First-principles data

PBE run on AlAs finished: unit-cell volume (Z = 4) = 188.0 Å³, volume per atom = 23.50 Å³
r²SCAN run on Hf2TaPd (space group No. 123) finished: unit-cell volume = 75.68 Å³, number of atoms in the cell = 4
r²SCAN run on Bi3IrO7 (space group No. 63) finished: unit-cell volume (44 atoms) = 616.9 Å³
r²SCAN run on Co2IrGa (space group No. 216) finished: unit-cell volume = 201.0 Å³, number of atoms in the cell = 16, volume per atom = 12.56 Å³
PBEsol run on Sc3VP4 (space group No. 156) finished: unit-cell volume (Z = 1) = 135.4 Å³
r²SCAN run on PbCd2Se3 (space group P-3m1) finished: unit-cell volume (6 atoms) = 150.3 Å³, volume per atom = 25.05 Å³
r²SCAN run on ordered Ga0.75Al0.25P0.25As0.75 (space group No. 25) finished: unit-cell volume = 177.2 Å³, number of atoms in the cell = 8
r²SCAN run on SrAlSn (space group No. 194) finished: unit-cell volume = 345.8 Å³, number of formula units Z = 4, volume per atom = 28.82 Å³
SevenNet-0 (machine-learned potential) run on K2NiF4 (space group I4/mmm) finished: unit-cell volume = 221.3 Å³, number of atoms in the cell = 14
r²SCAN run on In3P2As (space group P-4m2) finished: unit-cell volume (12 atoms) = 319.7 Å³
r2SCAN+rVV10 run on BaPdCl6 (space group No. 15) finished: unit-cell volume (Z = 4) = 849.9 Å³
r2SCAN+D3(BJ) run on TaMo3S5Se3 (space group No. 156) finished: unit-cell volume = 230.6 Å³, number of atoms in the cell = 12
PBEsol run on CsRbLi2BrCl3 (space group No. 8) finished: unit-cell volume = 459.1 Å³, number of formula units Z = 2
MACE-MPA-0 (machine-learned potential) run on Ti2GaSeS2 (space group No. 5) finished: unit-cell volume = 202.0 Å³, number of formula units Z = 2
PBEsol run on 3R-CaGe2 finished: unit-cell volume (hexagonal axes, 9 atoms) = 210.6 Å³
r2SCAN+U run on Sr2TiReO6 (space group No. 225) finished: unit-cell volume (40 atoms) = 490.8 Å³
r2SCAN+rVV10 run on KGaAl2SnP4 (space group No. 160) finished: unit-cell volume (hexagonal axes) = 618.0 Å³, number of formula units Z = 3
r²SCAN run on HfTiNi2W2 (space group Imm2) finished: unit-cell volume = 184.1 Å³, number of formula units Z = 2
PBEsol run on tetragonal Ta (space group No. 136) finished: unit-cell volume = 542.1 Å³, number of atoms in the cell = 30, volume per atom = 18.07 Å³
r²SCAN run on In2SeS2 (space group No. 70) finished: unit-cell volume = 1928 Å³, number of formula units Z = 16
PBEsol run on Li7Mg2Ga7O16 (space group P2/m) finished: unit-cell volume (32 atoms) = 284.2 Å³
PBEsol run on BaSrZn4O6 (space group C2/m) finished: unit-cell volume = 304.1 Å³, number of formula units Z = 2
Tersoff (force field) run on wurtzite GaAs (space group P63mc) finished: unit-cell volume = 90.31 Å³, number of atoms in the cell = 4
r2SCAN+rVV10 run on Cs2KTlCl4 (space group No. 10) finished: unit-cell volume = 287.8 Å³, number of atoms in the cell = 8
PBEsol run on Li2BiSbO6 (space group No. 83) finished: unit-cell volume (10 atoms) = 120.6 Å³
SevenNet-0 (machine-learned potential) run on NaBiSeTe (space group No. 160) finished: unit-cell volume (hexagonal axes) = 367.0 Å³, number of formula units Z = 3, volume per atom = 30.58 Å³
PBEsol run on Hg2GaBi5 (space group No. 8) finished: unit-cell volume (Z = 2) = 444.9 Å³, volume per atom = 27.81 Å³
PET-OMat-S (machine-learned potential) run on TaNbCN (space group No. 156) finished: unit-cell volume (Z = 1) = 44.16 Å³
OFR2 run on Na2Ga2GeS6 (space group No. 43) finished: unit-cell volume = 2035 Å³, number of formula units Z = 8, volume per atom = 23.12 Å³
r2SCANh run on Ba31CaTi7SiN32 (space group No. 1) finished: unit-cell volume (Z = 1) = 1500 Å³
PBE+D3(BJ) run on W3MoS6Se2 (space group Cm) finished: unit-cell volume = 431.2 Å³, number of formula units Z = 2
PBEsol+D3(BJ) run on MgZn2As2 (space group P-3m1) finished: unit-cell volume = 89.97 Å³, number of atoms in the cell = 5